DFT results

cubic Au$_{3}$TaS$_{4}$ (space group P$\bar{4}$3m) | evGW0@PBEsol | calculated smallest direct gap 1.728 eV
rhombohedral In$_{2}$Ga$_{3}$P$_{3}$As$_{2}$ (space group R3m) | N12-SX | calculated smallest direct gap 1.112 eV
monoclinic IrPTe (space group P2$_{1}$/c), (001) slab, t$_{film}$ = 12.1 Å | hybrid DFT (HSE06) | calculated smallest direct gap 0.759 eV
Cd2SnO4 (space group Pbam), +2.4% biaxial strain in the (100) plane | evGW@r2SCAN | calculated smallest direct gap 1.826 eV
monoclinic Ag$_{4}$Cd$_{2}$SnGeS$_{8}$ (space group Pm), external pressure of 3 GPa | hybrid DFT (HSE06) | calculated smallest direct gap 1.697 eV
monoclinic Zn$_{2}$HgPI$_{3}$ (space group Pm), cell parameters taken from Zn$_{2}$HgAsI$_{3}$ | r2SCAN0 | calculated smallest direct gap 3.420 eV
monoclinic Mg$_{4}$BiSbN$_{6}$ (space group Cm) | TASK | calculated smallest direct gap 1.836 eV
rhombohedral Sr$_{2}$AsI (space group R$\bar{3}$m), -1.5% strain applied along the [1$\bar{1}$00] axis | DD-PBE0+SOC | calculated smallest direct gap 2.615 eV
rhombohedral GaSCl (space group R3m) | DSH | calculated smallest direct gap 4.982 eV
Sr2CaBN3 (space group P4/mmm) | BEEF-vdW | calculated smallest direct gap 0.954 eV
orthorhombic Cu$_{2}$SiS$_{2}$Te (space group Imm2), external pressure of 16 GPa | HSEsol | calculated smallest direct gap 1.870 eV
NbS3-I (space group P-1), -1.6% biaxial strain in the (001) plane | rev-vdW-DF2 (remark: doubtful: the gap is so narrow that the bands may be crossed or inverted) | calculated smallest direct gap 0.427 eV [lab value: unstrained NbS3 (type II, P21/m): band gap = 0.38 eV (Peierls gap 2Δ of the charge-density-wave state)]
rhombohedral LiNbSeO$_{6}$ (space group R3), cell parameters taken from LiNbTeO$_{6}$ | DD-RSH-CAM | calculated smallest direct gap 3.665 eV
rhombohedral MgSnCl$_{6}$ (space group R$\bar{3}$) | DFT (r2SCAN) | calculated smallest direct gap 2.886 eV
LiAlTe2 (space group I-42d) | HISS | calculated smallest direct gap 3.345 eV
tetragonal GeS$_{2}$ (space group I$\bar{4}$2d) | evGW@r2SCAN | calculated smallest direct gap 4.801 eV
trigonal Pb$_{4}$Sn$_{2}$SeTe$_{5}$ (space group P3m1) | DFT (LDA) | calculated smallest direct gap 0.251 eV
Be5STe4 (space group Imm2) | MS2 | calculated smallest direct gap 2.023 eV
tetragonal CdWS$_{4}$ (space group I4$_{1}$/a) | DFT (LDA) (remark: doubtful: it relaxed to a cell whose proportions differ from the given one's by over 8%) | calculated smallest direct gap 0.499 eV
tetragonal Pb$_{3}$S$_{2}$Se (space group I4/mmm), external pressure of 1 GPa | DFT-PBEsol (remark: doubtful: the gap is so narrow that the bands may be crossed or inverted) | calculated smallest direct gap 0.097 eV
LaBr$_{3}$, (0001) thin film, thickness ≈ 11 Å, Cl substituted for the outermost Br | hybrid DFT (HSE06) | calculated smallest direct gap 4.539 eV
Ag4AlGa3Se8 (space group C2), on the lattice of Ag4AlGa3S8 | hybrid DFT (HSE06) (remark: doubtful: the cells may differ in a second way, such as a distortion that only some of them made, so their differences needn't come from the stated change) | calculated smallest direct gap 2.101 eV | hole mass (harmonic mean over directions) 0.376 m_e
orthorhombic B$_{5}$N$_{3}$PAs (space group Imm2), strained +0.75% in shear between [001] and [100] | SG4 (remark: doubtful: the gap is so narrow that the bands may be crossed or inverted) | calculated smallest direct gap 0.070 eV
rhombohedral RbYIn$_{2}$Br$_{6}$ (space group R3) | revPBE0 | calculated smallest direct gap 4.991 eV
Ga3Al2Sb5 (space group I-4m2) | PBEsol+D3(BJ)+SOC | calculated smallest direct gap 0.354 eV [lab value: Al0.4Ga0.6Sb (alloy, F-43m): band gap = 1.16 eV (300 K, cast ingot, p-type 8.6e17 to 2.8e18 cm-3, optical)]
monoclinic K$_{2}$AgAuS$_{2}$ (space group C2/m), (010) slab, t$_{film}$ = 12.6 Å | HISS | calculated smallest direct gap 3.423 eV
cubic BeZn$_{3}$Se$_{4}$ (space group P$\bar{4}$3m), +3% strain applied along the [001] axis | hybrid DFT (HSE06) | calculated smallest direct gap 2.813 eV | hole mass (harmonic mean over directions) 0.351 m_e | energy relative to the unstrained cell 3.775 meV/atom | uniaxial stress, positive in tension 1.932 GPa
cubic PbTiO$_{3}$ (space group Pm$\bar{3}$m) | optB88-vdW | calculated smallest direct gap 1.646 eV
Mg2Zn4S5Te (space group P3) | DFT-PBEsol | calculated smallest direct gap 2.232 eV
monoclinic Rb$_{2}$SrCd$_{2}$O$_{4}$ (space group C2/m), cell parameters taken from Rb$_{2}$BaCd$_{2}$O$_{4}$ | OFR2 | calculated smallest direct gap 1.320 eV
monoclinic Ba$_{2}$Si$_{3}$O$_{8}$ (space group P2$_{1}$), +1.5% biaxial strain parallel to (001), zero out-of-plane strain | TASK | calculated smallest direct gap 7.224 eV
tetragonal SrBaHf2O6 (space group P4/mmm) | HSE06@PBE | calculated smallest direct gap 5.716 eV